Calculated properties

InAsS3 [Cmc21], holes; r²SCAN + spin-orbit coupling (remark: The undoped crystal's own electrons and holes change the coefficient by 10 μV/K or more up to 10¹⁸ per cm³ at 900 K, and the second set's often at heavier doping and lower temperature too. Those values hang on the gap, and on giving electrons and holes the same relaxation time. r2SCAN usually makes a gap too narrow. HSE06 gives these bands a gap of 1.48 eV); thermoelectric power at 900 K and a carrier density of 1e+18 cm⁻³: 659 μV/K; thermoelectric power at 900 K and a carrier density of 1e+19 cm⁻³: 522 μV/K; thermoelectric power at 900 K and a carrier density of 1e+20 cm⁻³: 326 μV/K; thermoelectric power at 900 K and a carrier density of 1e+21 cm⁻³: 136 μV/K
hexagonal GaCdNd [P6̄2m, No. 189], holes; DFT-HSE06; thermoelectric power at 900 K and a carrier density of 1e+18 cm⁻³: -25 μV/K; thermoelectric power at 900 K and a carrier density of 1e+19 cm⁻³: -24 μV/K; thermoelectric power at 900 K and a carrier density of 1e+20 cm⁻³: -21 μV/K; thermoelectric power at 900 K and a carrier density of 1e+21 cm⁻³: 32 μV/K
triclinic Ti₂Ba₅N₆ [P1̄, No. 2], holes; r²SCAN + spin-orbit coupling; thermoelectric power at 900 K and a carrier density of 1e+18 cm⁻³: 783 μV/K; thermoelectric power at 900 K and a carrier density of 1e+19 cm⁻³: 585 μV/K; thermoelectric power at 900 K and a carrier density of 1e+20 cm⁻³: 386 μV/K; thermoelectric power at 900 K and a carrier density of 1e+21 cm⁻³: 185 μV/K
tetragonal Ti₂Sr₃O₅F₄ [I4/mmm, No. 139], holes; HSE06 + spin-orbit coupling; thermoelectric power at 900 K and a carrier density of 1e+18 cm⁻³: 710 μV/K; thermoelectric power at 900 K and a carrier density of 1e+19 cm⁻³: 511 μV/K; thermoelectric power at 900 K and a carrier density of 1e+20 cm⁻³: 314 μV/K; thermoelectric power at 900 K and a carrier density of 1e+21 cm⁻³: 124 μV/K